Formula & Symmetry & System & Method & Remark & Result \\
\hline
Ti2V(PO4)3 & R-3c & - & r2SCAN+U & - & mean atomic volume 12.3 A^3/atom \\
Y2ScAuC & P4/mmm & - & r²SCAN & - & second-order elastic constant C$_{11}$ 162 GPa; second-order elastic constant C$_{12}$ 64.8 GPa; second-order elastic constant C$_{13}$ 45.8 GPa; second-order elastic constant C$_{33}$ 199 GPa; second-order elastic constant C$_{44}$ 49.9 GPa; second-order elastic constant C$_{66}$ 43.9 GPa \\
VRu2Zn & P4/mmm & at 16 GPa & PET-OMAD-S (machine-learned potential) & - & lowest zone-centre optic mode frequency (negative when imaginary) 161.9 cm^-1 \\
Li3Fe5Cr10O24 & Cm & - & Boltzmann equation in r2SCAN+U & - & average phonon linewidth-to-frequency ratio at 300 K from the Boltzmann transport equation with r2SCAN+U 0.58 % \\
silver copper tantalum selenide (AgCu$_{2}$TaSe$_{4}$) & P-42m & Mg$_{Cu}$, in the growth that favours it most & r2SCAN+rVV10 with HSE06 band edges & - & formation energy at the VBM for charge state +1 0.56 eV \\
Hg0.125Cd0.875S/Cd0.8125Mg0.1875S on InP(001) & - & - & HSE06 + SOC & - & barrier height for electrons going from Hg$_{0.125}$Cd$_{0.875}$S to Cd$_{0.8125}$Mg$_{0.1875}$S 0.400 eV; barrier height for holes going from Hg$_{0.125}$Cd$_{0.875}$S to Cd$_{0.8125}$Mg$_{0.1875}$S 0.197 eV; calculated E$_{g}$(Hg$_{0.125}$Cd$_{0.875}$S) 1.835 eV; calculated E$_{g}$(Cd$_{0.8125}$Mg$_{0.1875}$S) 2.433 eV \\
Ru4Pd4SbAs3 & P-43m & - & GGA-PBEsol & - & bulk modulus K 191 GPa \\
KCoTaS3 & P21/m & - & r²SCAN & - & V$_{zz}$ at the K nucleus -1.91 ×10²¹ V/m²; η$_{Q}$(K) 0.34; K quadrupolar coupling constant C$_{Q}$ (absolute value) 2.78 MHz; frequency of the uppermost K NQR line 1.42 MHz; V$_{zz}$ at the Co nucleus 3.86 ×10²¹ V/m²; η$_{Q}$(Co) 0.50 \\
sodium oxide (Na$_{2}$O) & Fm-3m & - & r2SCANh, of the electrons alone, at long wavelengths & - & birefringence 0.000; refractive index (RI) 1.642 \\
LiBi$_{3}$SiO$_{7}$ & P6$_{3}$ & N$_{O}$ & r2SCAN, against HSE06's band edges & - & classical capture barrier height in the configuration coordinate diagram 1.82 eV \\
cesium cadmium bismuth bromide (CsCdBiBr$_{6}$) & P312 & (11-20) facet, 14.5 Å film & HSE & - & calculated band-gap energy 4.23 eV \\
Bi$_{2}$Se$_{2}$S & Pnma & - & r2SCAN+rVV10 & - & mean Bader effective charge Q$_{B}$ of Bi 1.21 e; mean Bader effective charge Q$_{B}$ of Se -0.75 e; mean Bader effective charge Q$_{B}$ of S -0.91 e \\
ordered W$_{0.5}$Mo$_{0.5}$S$_{2}$ & P-6m2 & holes & r2SCAN + SOC & The undoped crystal's own electrons and holes change the coefficient by 10 μV/K or more up to 10¹⁸ per cm³ at 900 K, and the second set's often at heavier doping and lower temperature too. Those values hang on the gap, and on giving electrons and holes the same relaxation time. r2SCAN usually makes a gap too narrow. HSE06 gives these bands a gap of 1.34 eV & Seebeck coefficient (1e+18 cm⁻³ doping, 900 K) 439 μV/K; Seebeck coefficient (1e+19 cm⁻³ doping, 900 K) 392 μV/K; Seebeck coefficient (1e+20 cm⁻³ doping, 900 K) 204 μV/K; Seebeck coefficient (1e+21 cm⁻³ doping, 900 K) 89 μV/K \\
ordered NiAs$_{0.5}$P$_{0.5}$ & P2$_{1}$/c & - & r²SCAN & - & ε$_{2}$^inter(0.5 eV) 75; ε$_{2}$^inter(0.75 eV) 63; ε$_{2}$^inter(1 eV) 44; ε$_{2}$^inter(1.25 eV) 33; ε$_{2}$^inter(1.5 eV) 28; ε$_{2}$^inter(2 eV) 22 \\
Ca2RuPdSn4 & Amm2 & 119Sn Mössbauer spectrum & r²SCAN & - & mean isomer shift δ with respect to CaSnO$_{3}$ or SnO$_{2}$ 1.90 mm/s \\
Mo-Cr-Co compound MoCrCo & Imma & - & r²SCAN & - & width of the photon-energy range with hyperbolic dispersion 0.00 eV; average interband ε₂ between 800 and 2500 nm 65 \\
Zr$_{5}$SbAs$_{2}$ & I4/mcm & - & r²SCAN & - & plasma energy 2.09 eV; root-mean-square Fermi velocity 2.92 ×10⁵ m/s; resistivity–mean free path product (ρλ) 35.7 ×10⁻¹⁶ Ω m²; plasma frequency along the direction where it is lowest 1.88 eV; ω$_{p}$,max 2.45 eV; ρλ product along the best axis 26.6 ×10⁻¹⁶ Ω m² \\
silver gold fluoride (AgAuF$_{4}$) & I4/mcm & O$_{F}$ & HSE & - & (0/−) CTL above the VBM 2.06 eV; (0/−) CTL below the CBM 0.60 eV \\
Mn-Fe-Al compound MnFe$_{14}$Al & Cmmm & +1% uniaxial strain along [001] & GGA-PBEsol & - & density of states within about 0.4 eV of the Fermi energy 1.042 states/eV per atom; spin polarization P close to the Fermi level 24.88 %; maximum local spin moment 2.190 Bohr magnetons; E$_{strained}$ − E$_{unstrained}$ 0.864 meV/atom; longitudinal stress in uniaxial tension (+) or compression (−) 2.673 GPa \\
Pt2Al3 & P-3m1 & - & r²SCAN & - & energy of the highest-frequency phonon mode 50 meV \\
film of LiPd(10-11) on BeS(110) & - & - & r2SCAN+rVV10 with HSE06 band edges & this method failed a lab check: a barrier's change between two metals on one substrate & n-type SBH 1.44 eV; p-type SBH 2.64 eV \\
platinum silicide (Pt$_{6}$Si$_{5}$) & P2$_{1}$/m & neutral V$_{Si}$, site 2e at 0.68 0.25 0.72, Si-rich & r²SCAN & ends as Pt on Si's site beside a vacancy of Pt & formation enthalpy 1.36 eV \\
LuPS$_{4}$ & P-1 & - & r2SCAN+rVV10 & - & average electron effective mass 0.88 mₑ \\
Co-Ni-Ir compound Co$_{3}$Ni$_{2}$Ir$_{2}$ & C2/m & - & r²SCAN & - & first-neighbor distance r(Co–Ir) 2.52 Å; first-neighbor distance r(Co–Ni) 2.52 Å; nearest-neighbour Co–Co distance 2.54 Å \\